Calculated properties

* scandium palladium germanide ScPd3Ge2 (space group C2/m): DFT-r2SCAN unit cell volume 603.0 Å³, number of atoms in the cell 36
* HfSnS3 (space group Pnma): r2SCAN+rVV10 unit cell volume 473.6 Å³, number of formula units Z 4, volume per atom 23.68 Å³